First-principles data

With PET-MAD-S 1.6 (machine-learned potential), we obtain for Mo5Ta (#10) a unit cell volume of 96.42 Å³ and a number of atoms in the cell of 6.
Calculations on BeS4Zn3 (#160) with r²SCAN+rVV10 yield a volume of the conventional unit cell (hexagonal axes) of 434.9 Å³ and a number of formula units Z of 3.
Calculations on RhPtSi (F-43m) with LDA yield a unit cell volume (Z = 4) of 172.2 Å³ and a volume per atom of 14.35 Å³.
Calculations on perovskite GaO3Y (#62) with r2SCAN yield a cell volume V (20 atoms) of 220.5 Å³.